Computed values

[a learned potential, harmonic, on a structure that the potential relaxed and DFT didn't] Ta3W2B5 (Cmcm): ω_upper/ω_lower of the lowest phonon gap (MLIP, 1 if none) = 2.06, zero-point vibrational energy (ZPVE) from a machine-learning interatomic potential = 68.8 meV atom⁻¹, MLIP vibrational entropy S_vib at 298 K = 192 J/(mol K)
[r2SCAN+rVV10] Cu2InAlTe4 (I-4): lattice vibrational entropy at 50 K = 53.6 J/(mol K), lattice vibrational entropy at 100 K = 132.8 J/(mol K), lattice vibrational entropy at 200 K = 246.4 J/(mol K), lattice vibrational entropy at 298 K = 320.8 J/(mol K), lattice vibrational entropy at 600 K = 456.8 J/(mol K), lattice vibrational entropy at 1000 K = 557.6 J/(mol K)
[PBEsol+DMFT] Pd2Ta (No. 63), biaxially strained by -0.8% in the (001) plane: electronic specific-heat coefficient γ = 3.432 mJ/(mol K²)
[r2SCAN+rVV10] N4PtSr8 (No. 166): distance to the convex hull = 19 meV atom⁻¹, atomisation energy per atom = 3.87 eV per atom, electronic density of states at the Fermi level N(EF) = 0.13 per eV per atom, bare electronic specific heat coefficient γ = 4.0 mJ/(mol K²), crystallographic density Dx = 4.44 g/cc, formation enthalpy with spin-orbit coupling = -0.715 eV per atom
[r2SCAN meta-GGA] HInTi3 (No. 221): distance to the convex hull = 0.0 meV atom⁻¹, atomisation energy per atom = 4.09 eV per atom, electronic density of states at the Fermi level N(EF) = 0.86 per eV per atom, bare electronic specific heat coefficient γ = 10.15 mJ/(mol K²), crystallographic density Dx = 5.92 g/cc
[r2SCAN meta-GGA] GeWZr (No. 62): distance to the convex hull = 52 meV atom⁻¹, atomisation energy per atom = 6.38 eV per atom, electronic density of states at the Fermi level N(EF) = 0.38 per eV per atom, bare electronic specific heat coefficient γ = 2.67 mJ/(mol K²), crystallographic density Dx = 11.03 g/cc, formation enthalpy with spin-orbit coupling = -0.524 eV per atom
[r2SCAN meta-GGA] Ag4Au4Ba3 (No. 71): distance to the convex hull = 35 meV atom⁻¹, atomisation energy per atom = 3.35 eV per atom, electronic density of states at the Fermi level N(EF) = 0.31 per eV per atom, bare electronic specific heat coefficient γ = 8.0 mJ/(mol K²), crystallographic density Dx = 9.14 g/cc, formation enthalpy with spin-orbit coupling = -0.500 eV per atom
[r2SCAN meta-GGA] CoRh2Al4 (P4/mmm): distance to the convex hull = 60 meV atom⁻¹, atomisation energy per atom = 5.09 eV per atom, electronic density of states at the Fermi level N(EF) = 0.37 per eV per atom, bare electronic specific heat coefficient γ = 6.09 mJ/(mol K²), crystallographic density Dx = 6.23 g/cc